Calculated properties

DFT (r2SCAN) predicts that BaPb2I6 in R-3m has an electron effective mass m* of 0.40 mₑ.
DFT (r2SCAN) gives Pt5InP in P4/mmm a NN Pt–P separation of 2.44 angstrom and a NN Pt–In separation of 2.80 angstrom.
r2SCAN+U gives Ac3Ni2ScO9 in P-3m1 an E_form of -2.93 eV per atom.
r2SCAN with HSE06 band edges predicts that substitutional chlorine on the oxygen site in rhodium sesquioxide(II) (8d (0.15, 0.11, 0.39), at the defect's most favourable chemical potentials) (remark: further charges may be stable) has an energy of formation for net charge 0 with the electron chemical potential at the VBM of 3.65 eV.
r2SCAN+rVV10 predicts that K₂Po₅ in C2/m has a C_abs/V of a small sphere in water (400–700 nm) of 20 μm²/μm³ and a C_abs/V of a small sphere in water (700–1350 nm) of 4.8 μm²/μm³.
hybrid DFT (HSE06) predicts that interstitial copper in non-crystalline InGaZnO (atomic ratio In:Ga:Zn:O = 14.3:14.3:14.3:57.1) (site average) (remark: this method missed its lab check; a learned potential made the glass; only 1 of 6 sites gave a value) has a 0 → +1 charge transition level above the valence band top, atoms fixed in the relaxed structure of charge state 0 of 2.32 eV, a vertical trap depth below the conduction band edge for q = 0 → +1 of 0.47 eV, a -1 → 0 charge transition level above the valence band top, atoms fixed in the relaxed structure of charge state -1 of 2.63 eV and a vertical trap depth below the conduction band edge for q = -1 → 0 of 0.15 eV.
r2SCAN+rVV10 with HSE06 band edges gives TaN(101̄0) (P6̄m2)/TiNiSn(100) (remark: this method failed a lab check: a barrier's change between two metals on one substrate) a barrier height ΦBn of 0.233 eV and a barrier height ΦBp of 0.362 eV.
DFT (r2SCAN) predicts that Dy₂Co₂Ga in Immm has a cell volume per atom of 18.5 A^3/atom.
DFT (r2SCAN) gives YZrMn₁₇ in P1 a net spin moment of 0.00 μB per atom.
r2SCAN+rVV10 predicts that C₁₄H₁₀O₆S in P2₁/m has an electron effective mass m* of 1.20 mₑ.
DFT (r2SCAN) gives MoNi₄Ru in C2/m a g(EF) of 1.00 per eV per atom.
r2SCAN+U predicts that ZnNiF₄ in Cmmm has a separation of the two highest valence bands in the VBM spin channel of 0.22 eV.
G0W0@r2SCAN predicts that 211 MAX phase vanadium aluminum carbide has a hot-electron lifetime at 2 eV (G0W0) of 3.6 fs, a G0W0 electron inelastic mean free path at 2 eV of 0.84 nm, a G0W0 electron inelastic mean free path at 5 eV of 0.5 nm, a G0W0 quasiparticle lifetime of holes 2 eV below the Fermi level of 5.9 fs and a hole λ_inel (2 eV, G₀W₀) of 1.5 nm.
As measured, Cu2SO4 (Fddd) has a formation enthalpy of -179.6 kcal/mol, or -1.113 eV/atom (298 K). r2SCAN+D3(BJ) gives cuprous sulfate in P2/c an E_form of -0.91 eV per atom.
r2SCAN+rVV10 gives CaLa₃Bi₂ in P4̄m2 an E_form of -0.85 eV per atom.
DFT (r2SCAN) gives SrGe₇P₁₂ in R3̄ a bulk-to-shear modulus ratio of 1.40, a longitudinal sound velocity vL of 5.08 km s⁻¹, a vt of 3.08 km s⁻¹, a mean acoustic wave velocity of 3.40 km s⁻¹, a Debye temp. of 364 K and a minimal lattice thermal conductivity (k_min) of 0.81 W m-1 K-1.
r2SCAN+rVV10 gives AuSnTe in P2₁3 an ε1 at 633 nm of 7.9 and an Im(ε) at 633 nm of 27.
r2SCAN+rVV10 gives non-crystalline Ga–Se–S (18 at.% Ga, 33 at.% Se and 49 at.% S) (remark: a learned potential made the glass; this method failed its lab check; its conductivities tend to be low) a harmonic Allen-Feldman heat conductivity at 300 K of 0.160 W m-1 K-1 and a thermal diffusivity D at T = 300 K of 0.113 mm²/s.
DFT (r2SCAN) predicts that PdAuAl in P1̄ has an electric field gradient Vzz at Pd of -5.15 ×10²¹ V/m², an absolute value of the nuclear quadrupole coupling constant of palladium of 82.2 MHz, a highest nuclear quadrupole resonance frequency of palladium of 24.6 MHz, an electric field gradient Vzz at Al of -1.78 ×10²¹ V/m² and an EFG asymmetry (Al) of 0.88.
HSE12s predicts that InSbO₃ in R3m has a theoretical energy band gap of 4.55 eV.
DFT (r2SCAN) predicts that La2NiGa7 in P4mm has a plasma energy of 3.21 eV, an rms band velocity at the Fermi level of 6.31 ×10⁵ m/s, a ρ0 × λ of 33.3 ×10⁻¹⁶ Ω m², a ħω_p,min of 2.03 eV, a max. plasma freq. of 3.66 eV and a ρ0λ along the best axis of 26.6 ×10⁻¹⁶ Ω m².
DFT (r2SCAN) predicts that Hf2ZnSi in P21/m has a perceptual lightness L* of 73, a color coordinate a* of 0.00, a b* value of 5 and a colour coordinate C* (CIELAB) of 5.
hybrid DFT (HSE06) gives Ag₂WTe₄ in I4̄2m a theoretical lowest direct bandgap of 1.222 eV and a harmonic mean of the directional hole effective masses of 0.472 mₑ.
DFT (r2SCAN) gives Ba3Ga2N4 in Pnna a bulk-to-shear modulus ratio of 2.51, a longitudinal sound velocity vL of 4.45 km s⁻¹, a vt of 2.27 km s⁻¹, a mean acoustic wave velocity of 2.55 km s⁻¹, a Debye temp. of 288 K and a minimal lattice thermal conductivity (k_min) of 0.72 W m-1 K-1.